Computed values

Compound & Space group & Method & Result \\
\hline
cubic CaSiO3 perovskite & Pm-3m & r²SCAN & cell volume (Z = 1) 45.55 Å³ \\
Nb$_{2}$Al & #136 & r²SCAN & conventional cell volume (30 atoms) 512.7 Å³ \\
AuLi$_{2}$PSe$_{4}$ & #121 & MACE-MPA-0 (machine-learned potential) & unit-cell volume 384.0 Å³; number of atoms in the cell 16 \\
Co$_{3}$Mn$_{2}$O$_{8}$ & #44 & r2SCAN+U & unit cell volume (26 atoms) 264.2 Å³ \\
NiAu$_{2}$Ga$_{6}$ & #164 & r²SCAN & unit-cell volume 157.1 Å³; number of atoms in the cell 9 \\
Ti8MoWRh6 & I4/mmm & GGA-PBEsol & cell volume V 469.2 Å³; number of formula units Z 2; volume per atom 14.66 Å³ \\
LuTa$_{3}$Re$_{3}$Os & #166 & r²SCAN & cell volume (hexagonal axes, 24 atoms) 397.7 Å³; volume per atom 16.57 Å³ \\
NaSn & #141 & r²SCAN & unit cell volume (Z = 4) 209.5 Å³ \\